At the revTPSS level, Cu17ZnP9 (I-4m2) shows a net magnetic moment of 0.00 μB per formula unit.